DFT results

With r2SCAN, we obtain for MgRb<sub>2</sub>H<sub>2</sub>F<sub>2</sub> [I4/mmm] a mass density of 3.39 g/cc and a decomposition energy (negative if stable) of 21 meV/atom.

With r2SCAN+rVV10, we obtain for Hg<sub>5</sub>ZrMg<sub>3</sub> [I4mm] a mass density of 10.50 g/cc, a decomposition energy (negative if stable) of 22 meV/atom, an energy of cohesion of 1.90 eV atom⁻¹ and a density of states at the Fermi level of 0.40 per eV per atom.

With r2SCAN+U, we obtain for bismuth nickelate [R3c] a mass density of 9.06 g/cc, a decomposition energy (negative if stable) of 74 meV/atom and a density of states at the Fermi level of 0.15 per eV per atom.

With r2SCAN+rVV10, we obtain for HgPbO<sub>2</sub> [Pnma] a mass density of 9.96 g/cc, a decomposition energy (negative if stable) of 30 meV/atom and an energy of cohesion of 3.22 eV atom⁻¹.

With r2SCAN+rVV10, we obtain for Y<sub>2</sub>O<sub>3</sub>H<sub>3</sub>F<sub>3</sub> [P-6] a mass density of 4.26 g/cc, a decomposition energy (negative if stable) of 2 meV/atom and an energy of cohesion of 5.48 eV atom⁻¹.

Calculations on distrontium germanide [Fm-3m] with r2SCAN yield a mass density of 3.68 g/cc, a decomposition energy (negative if stable) of 7 meV/atom and an energy of cohesion of 3.13 eV atom⁻¹.

Calculations on CuPdLi<sub>2</sub>H [P4/mmm] with r2SCAN yield a mass density of 5.68 g/cc, a decomposition energy (negative if stable) of 98 meV/atom, an energy of cohesion of 2.95 eV atom⁻¹ and a density of states at the Fermi level of 0.21 per eV per atom.

Calculations on V<sub>2</sub>Zr<sub>3</sub>Ge<sub>3</sub>B [P6<sub>3</sub>/mcm] with r2SCAN yield a mass density of 6.98 g/cc, an energy of cohesion of 5.70 eV atom⁻¹ and a density of states at the Fermi level of 0.24 per eV per atom.

With r2SCAN+D4, we obtain for NSe2Br3 [C2] a mass density of 3.95 g/cc and a decomposition energy (negative if stable) of 287 meV/atom.

With PBE, we obtain for SnSe [P213] a mass density of 4.84 g/cc, a decomposition energy (negative if stable) of 202 meV/atom and an energy of cohesion of 3.13 eV atom⁻¹. Measurements on SnSe (Pnma) find a density of 6.13 g/cm³ and a cohesive energy of 619 kJ/mol, or 3.21 eV per atom (heats of formation).

Calculations on Al<sub>3</sub>NiLu<sub>3</sub>Ge<sub>2</sub> [P-62m] with r2SCAN yield a mass density of 8.27 g/cc, a decomposition energy (negative if stable) of -40 meV/atom, an energy of cohesion of 4.80 eV atom⁻¹ and a density of states at the Fermi level of 0.37 per eV per atom.

Calculations on RbCsCl<sub>2</sub> [Fm-3m] with r2SCAN+rVV10 yield a mass density of 3.76 g/cc, a decomposition energy (negative if stable) of 13 meV/atom and an energy of cohesion of 3.36 eV atom⁻¹.

With r2SCAN, we obtain for ZnBa<sub>2</sub>F<sub>6</sub> [I4/mmm] a mass density of 5.56 g/cc, a decomposition energy (negative if stable) of 4 meV/atom and an energy of cohesion of 4.87 eV atom⁻¹.

Calculations on Ru<sub>2</sub>BaP<sub>2</sub> [I4/mmm] with r2SCAN yield a mass density of 6.69 g/cc, a decomposition energy (negative if stable) of -240 meV/atom, an energy of cohesion of 5.36 eV atom⁻¹ and a density of states at the Fermi level of 0.32 per eV per atom.

Calculations on Cu<sub>2</sub>MgGd [Fm-3m] with PBE yield a mass density of 6.80 g/cc, a decomposition energy (negative if stable) of 32 meV/atom, an energy of cohesion of 3.24 eV atom⁻¹ and a density of states at the Fermi level of 0.84 per eV per atom.

With r2SCAN, we obtain for rutile vanadium dioxide a mass density of 4.72 g/cc, a decomposition energy (negative if stable) of 14 meV/atom, an energy of cohesion of 6.08 eV atom⁻¹ and a density of states at the Fermi level of 0.43 per eV per atom. In experiments on it, the density is 4.65 g/cm³ (tetragonal, theoretical density). In experiments on VO2 (P21/c), the cohesive energy is 5.96 eV per atom (heats of formation).